First-principles data

At the r²SCAN level, Pt₂AuGe₄ (C2/m, #12) shows an energy above the convex hull of 60 meV per atom, an E_coh of 4.56 eV/atom, a Fermi-level density of states of 0.29 per eV per atom, a bare electronic specific heat coefficient γ of 4.76 mJ/(mol K²), a ρ of 11.28 g/cm³ and an E_form (SOC) of -0.223 eV/atom.